Calculated properties

Calculations on ZrFeCo4 in F-43m with r2SCAN yield a mean atomic volume of 12.7 Å^3/atom.
Calculations on BeS(111)B on top of BAs(111)A, fit 2 with r²SCAN+rVV10 yield a W_sep of 2.73 J/m², a shortest interfacial contact distance of 1.99 angstrom and an interface dipole Δ of -0.79 eV.
With r2SCAN, we obtain for CoAgAl2 in P4/mmm a volume-normalised absorption cross-section of a small spherical particle in water over 400–700 nm of 15 μm²/μm³ and a volume-normalised absorption cross-section of a small spherical particle in water over 700–1350 nm of 9.0 μm²/μm³.
With r2SCAN, we obtain for RhPt3B2 in C2/m an Im ε_inter at ħω = 3 eV of 15 and an Im ε_inter at ħω = 5 eV of 9.5.
Calculations on BiZrTaO6 in P-31c with r²SCAN shifted to the HSE06 gap+SOC yield a n_o(589 nm) of 2.38 and a refractive index n in the crystallographic c direction at λ = 589 nm of 2.32.
Calculations on Cs4KCuO2Te in P4/mmm with MACE-MPA-0+D3(BJ) (machine-learned potential) yield a mean atomic volume of 35.4 Å^3/atom.
With r²SCAN+U+rVV10, we obtain for titanium(II) bromide in P-3m1 (evaluated at temperature T = 300 K) a median v_g of heat-carrying phonons along the direction of lowest κ of 0.90 km s⁻¹ and a median relaxation time of heat-carrying phonons along the lowest-κ direction of 19 ps.
With r2SCAN, we obtain for CaLaMgAl2Si3O12(OH) in P21/m a principal EFG component V_zz at the H site of 3.18 ×10²¹ V/m², a H-site field-gradient asymmetry parameter of 0.03, a H quadrupolar coupling magnitude of 0.220 MHz and a highest NQR transition frequency for H of 0.167 MHz.